We ran optB86b-vdW on NaTlO (C2/m) and found that its total magnetic moment per formula unit is 0.00 μB.
When BiRuTaO7 (Pnma, #62) is calculated with r2SCAN+rVV10, the total spin moment is 0.00 μB/formula unit.
When Co2ZnSb (P-3m1, #164) is calculated with r2SCAN, the total magnetization per formula unit is 0.00 μ_B.
When NiHf2N3 (C2/m, #12) is calculated with r2SCAN (remark: the magnetic order is undecided), the total spin moment is 1.00 μB per formula unit.
We ran r2SCAN+D3 on 1T-nickel ditelluride (P-3m1, #164) and found that its total magnetic moment is 0.00 μB/formula unit.
When CsSn2Cl5 (I4/mcm, #140) is calculated with PBEsol, the total magnetic moment per formula unit is 0.00 μB.
When HfZr2I2Br4 (Cm, #8) is calculated with rev-vdW-DF2, the magnetic moment is 0.00 μB per formula unit.
When RbAlMo2O8 (C2/m) is calculated with PBEsol, the magnetic moment is 0.00 μB/formula unit.
We ran r2SCAN+rVV10 on MnFePt2Ni8 (C2/m, #12) (remark: another spin order may be lower) and found that its total magnetic moment is 13.60 μB per formula unit.
When VNbO4 (Pbcn, #60) is calculated with WC, the magnetic moment per formula unit is 1.98 μB.
We ran r2SCAN on TaSi (Cmcm, #63) and found that its magnetic moment is 0.00 μB per formula unit.
When LiFeO3 (R-3, #148) is calculated with mBJ, the magnetic moment is 0.00 μB/formula unit.